DFT results

WTiB2O8 (I-4m2)
functional: r²SCAN
unit cell volume: 202.3 Å³
number of formula units Z: 2

CuSi (Immm)
functional: OFR2
volume of the conventional unit cell (8 atoms): 109.9 Å³

MnCaF6 (R-3)
functional: r²SCAN
volume of the unit cell (hexagonal axes): 332.4 Å³
number of atoms in the cell: 24

CdMg2CaO4 (Cmmm)
functional: PET-OMat-S (machine-learned potential)
cell volume (16 atoms): 193.5 Å³
volume per atom: 12.09 Å³

InB5P4As2 (P3m1)
functional: r²SCAN
unit-cell volume (Z = 1): 175.2 Å³

HgMg5O6 (P-6m2)
functional: SevenNet-0 (machine-learned potential)
conventional cell volume (Z = 1): 152.8 Å³
volume per atom: 12.74 Å³

ordered Ge1.5Sn1.5N4 (P-6)
functional: PET-MAD-S 1.6 (machine-learned potential)
conventional cell volume (14 atoms): 200.7 Å³

NaBa2Cu3S5 (C2/m)
functional: revPBE
volume of the conventional unit cell: 985.6 Å³
number of atoms in the cell: 44

defect stannite In2HgTe4
functional: BEEF-vdW
cell volume (14 atoms): 530.6 Å³

IrSrO4 (C2/c)
functional: r²SCAN
unit cell volume (24 atoms): 361.2 Å³

MgInSn2Se5 (Cmc21)
functional: r²SCAN+rVV10
cell volume: 954.7 Å³
number of atoms in the cell: 36

Pu2InCs3Br9 (C2/m)
functional: r²SCAN+rVV10
conventional cell volume: 1230 Å³
number of formula units Z: 2
volume per atom: 41.00 Å³